First-principles data

r²SCAN+U gives CrRhSnO6 in P4_2nm a total magnetic moment per atom of 0.11 μB/atom. r²SCAN with HSE06 band edges gives La on Ca's site in Ca5Ga6O14 in Cmc21 (site 4a at 0 0.03 0, in the growth that favours it most) a formation energy E_f of the defect with charge +1 for a Fermi level at the top of the valence band of -3.82 eV and a formation energy E_f of the defect with charge -1 for a Fermi level at the top of the valence band of 5.45 eV. HSE06 hybrid DFT predicts that Hf3Sb in Pm-3m has a calculated energy band gap of 0.00 eV. r²SCAN + spin-orbit coupling gives MnPd7Sb2Te2 in I4/mmm a spin magnetization μ₀M of 0.21 T. r2SCAN meta-GGA predicts that HoCu4Au in F-43m has a bulk elastic modulus of 135 GPa. DFT (PBEsol) gives Nb4Mn6ZnGa in P-3m1 (remark: the magnetic order is undecided) a site magnetic moment (max.) of 0.34 μ_B, a magnetic polarization J of 0.14 T, a spin polarization ratio at the Fermi energy (absolute value) of 45 % and an energy change from FM to the most stable non-FM ordering of 1 meV per magnetic atom. the study of a defect (r²SCAN, against HSE06's band edges) gives an interstitial chlorine atom in triclinic CaGe2O5 a formation energy of the defect with the Fermi level at mid-gap, under growth conditions that favour it of 4.58 eV and a chlorine interstitial defect formation energy relative to the pure element, with the Fermi level at midgap of 3.38 eV. r2SCAN meta-GGA predicts that Ca3Th2ZrN6 in C2/m has a distance to the convex hull of 47 meV per atom, a cohesion energy of 6.02 eV atom⁻¹, a density of 6.70 g/cm^3 and an E_form (SOC) of -1.639 eV atom⁻¹. r2SCAN meta-GGA gives Fe5CoB2 in Pmmn a modulus of elasticity in shear of 126 GPa and an elastic modulus (E) of 314 GPa. r2SCAN meta-GGA gives Cr2MnZn in P4mm a DOS(EF) of 0.59 per eV per atom. r2SCAN meta-GGA predicts that SnGe2C3Si2 in P1 has a formation energy from the elements of 0.35 eV atom⁻¹. r²SCAN+rVV10 predicts that a random alloy of Ge0.867Ru0.133Te in R3m has an enthalpy of mixing of 9.0 meV per atom, an alloy interaction parameter of 0.155 eV per shared site, a net spin magnetization of 0.00 μB/atom, a density of 6.62 g/cm^3 and a relative excess volume V^E/V_Vegard of -2.2 %. r2SCAN meta-GGA predicts that Pd2AuIn in Pmma has a plasma energy of 5.54 eV, a square root of the mean-square Fermi velocity of 8.70 ×10⁵ m/s, a bulk resistivity × electron mean free path of 14.7 ×10⁻¹⁶ Ω m², a plasma frequency along the direction where it is lowest of 4.75 eV, a highest plasma frequency ωp in any direction of 6.70 eV and a ρ0λ along the best axis of 10.6 ×10⁻¹⁶ Ω m². r2SCAN meta-GGA gives BeWN2 in R3m a bulk elastic modulus of 307 GPa. r²SCAN+U predicts that Cs2LiTi3F12 in R-3m has a site-projected magnetic moment of Ti of 0.69 μ_B. r2SCAN meta-GGA predicts that γ-CsPbI3 in Pnma has a density of 5.14 g/cm^3, an energy above the lowest-energy combination of other phases of -19 meV per atom and a cohesion energy of 2.66 eV atom⁻¹.